Simulation summary

Formula  Symmetry  Case  Theory  Result
Ba<sub>3</sub>ScCO<sub>3</sub>F<sub>7</sub>  Cmcm  (010)-oriented surface, top layer half a plane of F, then C  DFT-r2SCAN  E − E<sub>VBM</sub> of occupied surface states 1.73 eV; half the trace of the surface stress tensor (tensile positive) 0.2 N/m
Ni2V2O7  C2/m  (010) surface, ending in Ni over 2 O  r2SCAN+U  E − E<sub>VBM</sub> of occupied surface states 0.17 eV; half the trace of the surface stress tensor (tensile positive) -0.4 N/m
AgMg2GaSe4  I-42m  (101) surface, ending in half a plane of Ag over Se  r2SCAN+rVV10  E − E<sub>VBM</sub> of occupied surface states 0.37 eV; half the trace of the surface stress tensor (tensile positive) 0.0 N/m
CaSrSi  Pnma  (101)-oriented surface, top layer SrSi, then Sr  DFT-r2SCAN  E − E<sub>VBM</sub> of occupied surface states 0.18 eV; unoccupied surface-state depth (E<sub>c</sub> − E<sub>ss</sub>) 0.11 eV; half the trace of the surface stress tensor (tensile positive) 0.1 N/m
orthorhombic bismuth metasilicate  Cmc2<sub>1</sub>  (310)-oriented surface, top layer O, then O  DFT-r2SCAN  E − E<sub>VBM</sub> of occupied surface states 0.48 eV; half the trace of the surface stress tensor (tensile positive) 0.1 N/m
gadolinium aluminate  Imma  (001)-oriented surface, top layer half a plane of O, then O  DFT-r2SCAN  E − E<sub>VBM</sub> of occupied surface states 0.40 eV; unoccupied surface-state depth (E<sub>c</sub> − E<sub>ss</sub>) 0.24 eV; half the trace of the surface stress tensor (tensile positive) 3.3 N/m
Li3AlH6  R-3  (21-34) surface, ending in Li2H3 over Li2Al2H6  DFT-r2SCAN  E − E<sub>VBM</sub> of occupied surface states 0.34 eV; unoccupied surface-state depth (E<sub>c</sub> − E<sub>ss</sub>) 0.24 eV; half the trace of the surface stress tensor (tensile positive) 0.3 N/m
MoSrBa<sub>2</sub>O<sub>6</sub>  C2/m  (31-1)-oriented surface, top layer O, then O and O  DFT-r2SCAN  E − E<sub>VBM</sub> of occupied surface states 0.46 eV; half the trace of the surface stress tensor (tensile positive) 0.2 N/m
LaSi<sub>3</sub>N<sub>5</sub>  P2<sub>1</sub>2<sub>1</sub>2<sub>1</sub>  (001)-oriented surface, top layer N, then LaSiN  DFT-r2SCAN  E − E<sub>VBM</sub> of occupied surface states 0.49 eV; unoccupied surface-state depth (E<sub>c</sub> − E<sub>ss</sub>) 0.36 eV; half the trace of the surface stress tensor (tensile positive) 0.5 N/m
orthorhombic yttrium tungstate  Pbcn  (100)-oriented surface, top layer O, then O and WO  DFT-r2SCAN  E − E<sub>VBM</sub> of occupied surface states 0.48 eV; half the trace of the surface stress tensor (tensile positive) 0.6 N/m
NiSb<sub>2</sub>F<sub>8</sub>  C2/c  (11-1)-oriented surface, top layer half a plane of F, then Sb  r2SCAN+U  E − E<sub>VBM</sub> of occupied surface states 0.24 eV; half the trace of the surface stress tensor (tensile positive) -0.2 N/m
β-K2SO4-type barium orthosilicate  -  (101)-oriented surface, top layer 2 O, then Ba  DFT-r2SCAN  E − E<sub>VBM</sub> of occupied surface states 0.68 eV; unoccupied surface-state depth (E<sub>c</sub> − E<sub>ss</sub>) 1.70 eV; half the trace of the surface stress tensor (tensile positive) 0.1 N/m
Ti<sub>2</sub>Ag<sub>2</sub>P<sub>2</sub>S<sub>11</sub>  Pnma  (001)-oriented surface, top layer 2 S, then 2 Ag  r2SCAN+rVV10  E − E<sub>VBM</sub> of occupied surface states 0.19 eV; half the trace of the surface stress tensor (tensile positive) -0.7 N/m
MnSrSeO<sub>6</sub>  P312  (11-20)-oriented surface, top layer O, then O and O  r2SCAN+U  E − E<sub>VBM</sub> of occupied surface states 0.95 eV; unoccupied surface-state depth (E<sub>c</sub> − E<sub>ss</sub>) 0.28 eV; half the trace of the surface stress tensor (tensile positive) 0.5 N/m
C3H4KN7O  P21  (100) surface, ending in half a plane of N over N, K, half a plane of N and N  r2SCAN+rVV10  E − E<sub>VBM</sub> of occupied surface states 0.12 eV; half the trace of the surface stress tensor (tensile positive) 0.1 N/m
scheelite-type KTcO4  I41/a  (110) surface, ending in O over O  DFT-r2SCAN  E − E<sub>VBM</sub> of occupied surface states 0.23 eV; half the trace of the surface stress tensor (tensile positive) 0.2 N/m